ZrMoN (space group P4/nmm, no. 129) | r²SCAN (remark: metallic, and in good metals electrons carry most of the heat) | κ$_e$ (Wiedemann–Franz, 300 K) 38 W/(m K) | K/G 1.77 | longitudinal wave velocity 7.38 km/s | transverse speed of sound 4.19 km/s | average sound velocity 4.65 km/s | Debye temperature (Θ$_D$) 583 K | minimum lattice contribution to the thermal conductivity 1.5 W/(m K)
SrTa2V2O11 (space group Cm) | GGA-PBEsol | mean atomic volume 14.8 Å^3/atom
As2Te2Se (space group R-3m) | HSE06+SOC | undoped electrical conductivity over relaxation time along the a axis at 600 K 0.021 ×10¹⁸ per Ω m s | undoped electrical conductivity over relaxation time along the a axis at 900 K 0.32 ×10¹⁸ per Ω m s | intrinsic c-axis conductivity normalised by the relaxation time τ at 600 K 0.0073 ×10¹⁸ per Ω m s | intrinsic c-axis conductivity normalised by the relaxation time τ at 900 K 0.12 ×10¹⁸ per Ω m s
HfVSi (space group P4/nmm, no. 129) | r²SCAN | averaged Hf self-IFC 205 N/m | averaged V self-IFC 210 N/m | averaged Si self-IFC 211 N/m